According to r2SCAN meta-GGA, Bi1 C1 Zr3 (Pnma) has a total magnetic moment per formula unit of 0.00 μB.
At the HSE06 hybrid DFT level, Co4 Ni3 (P6₃/m) shows a total magnetic moment of 10.39 μB per formula unit.
At the r2SCAN+rVV10 level, Am1 At2 Se2 (P1̄) shows a net moment of 0.00 μB/formula unit.
At the r2SCAN meta-GGA level, Fe1 Mo2 Ni3 (P6₃/mmc) shows a magnetic moment per formula unit of 5.75 μB.
According to r2SCAN+U, Li7Ni5O12 (C2) has a magnetic moment of 0.00 μB per formula unit.
At the r2SCAN+rVV10 level, 2H-gallium(II) sulfide shows a magnetic moment of 0.00 μB/formula unit.
At the r2SCAN+rVV10 level, I4 Mn1 Pb1 (R3̄m) shows a total spin moment of 5.00 μB per formula unit.
According to r2SCAN meta-GGA, Au1 S2 Sc1 (R3̄m) has a net moment of 0.00 μB/formula unit.
According to r2SCAN meta-GGA, Mo2 O11 P2 (Fmm2) has a total magnetic moment of 0.00 μB per formula unit.
According to r2SCAN meta-GGA, Be3 Ni5 (P4/mmm) (remark: the magnetic order is undecided) has a total magnetic moment of 0.00 μB per formula unit.
According to vdW-DF-cx, Al1 Fe1 Mn1 (P4/nmm) (remark: other calculations of this phase find no net moment) has a magnetic moment of 1.76 μB per formula unit.
At the r2SCAN meta-GGA level, Gd6 Pd3 Sr1 (P6₃mc) shows a net moment per formula unit of 48.01 μB.
At the r2SCAN meta-GGA level, Y2Ni16Ga (R3m) shows a total magnetic moment per formula unit of 6.54 μB.
According to DFT-LDA, Co4 Ni2 Ta1 Ti1 (Pmm2) has a magnetic moment of 0.00 μB per formula unit.
At the r2SCAN meta-GGA level, Co1 Ga2 Y2 (C2/m) shows a magnetic moment of 0.00 μB/formula unit.
According to r2SCAN+rVV10, As1 In1 Te3 (Cmc2₁) has a total spin moment per formula unit of 0.00 μB.
At the r2SCAN meta-GGA level, Cu1 Ga1 S4 Zn2 (I4̄) shows a magnetic moment of 0.00 μB/formula unit.
At the r2SCAN meta-GGA level, Hf1 Pb1 S3 (R3c) shows a magnetic moment of 0.00 μB per formula unit.
At the r2SCAN meta-GGA level, Ba1 H6 V2 (Fd3̄m) shows a total spin moment of 0.00 μB/formula unit.
At the r2SCAN meta-GGA level, Fe1 Na2 O1 S1 (P4/mmm) shows a net magnetic moment of 0.00 μB per formula unit.
According to r2SCAN+U, Ba2 Co1 Mn1 O6 (C2/m) has a total spin moment of 0.00 μB per formula unit.
According to r2SCAN meta-GGA, Ho3 I1 O4 (Cmcm) (remark: 4f moments left out) has a net moment of 0.00 μB/formula unit.
At the r2SCAN meta-GGA level, Ce2 In8 Pt1 (P4/mmm) shows a net moment of 0.00 μB/formula unit.
At the r2SCAN meta-GGA level, Ti5Sn3Se (P63/mcm) shows a magnetic moment of 0.00 μB per formula unit.
According to r2SCAN+D4, PtAuSe4 (P2/m) has a magnetic moment per formula unit of 0.00 μB.
According to r2SCAN meta-GGA, Ge1 Ni1 O3 (Cmcm) (remark: another spin order may be lower) has a magnetic moment per formula unit of 2.0 μB.
At the r2SCAN+U level, F3 Fe1 N1 (P4/mmm) shows a net magnetic moment of 0.00 μB per formula unit.
According to PBE+U, Eu3 Ir4 Sn4 (I4̄3m) (remark: another spin order may be lower) has a total magnetic moment per formula unit of 21.26 μB.
According to r2SCAN meta-GGA, Cu1 Dy3 Ge1 Se7 (P6₃) (remark: 4f moments left out) has a net moment per formula unit of 0.00 μB.
At the r2SCAN+rVV10 level, Mo5 Ni1 P2 (Ima2) shows a net magnetic moment of 0.00 μB/formula unit.
According to DFT (PBEsol), Cd1 Mn2 Sb1 (P6̄m2) (remark: another spin order may be lower) has a magnetic moment of 7.26 μB per formula unit.
According to DFT (PBEsol), MnGeO4 (C2/m) (remark: another spin order may be lower) has a magnetic moment of 3.0 μB/formula unit.